First-principles data

We ran r2SCAN with HSE06 band edges on a Ge-site vacancy in orthorhombic calcium metagermanate perovskite (at the defect's most favorable μ limit) and found that its formation energy at the VBM for charge state +3 is 2.97 eV, its formation energy at the VBM for charge state +2 is 4.08 eV, its formation energy at the VBM for charge state 0 is 6.48 eV, its formation energy at the VBM for charge state -3 is 11.51 eV and its formation energy at the VBM for charge state -4 is 13.56 eV.